Crystal, Space group, Functional, Remark, Magnetic moment per formula unit [μB]
Mn3HgS3Te, Pmm2, HLE17, not the ground state, 15.00
MnW3B8, Fmmm, r²SCAN+rVV10, not the ground state, 4.16
RbCrNb2O7, Pmc21, r²SCAN, another spin order may be lower, 3.00
Hf2Nb2O13Sn4, P1, r²SCANh, -, 0.00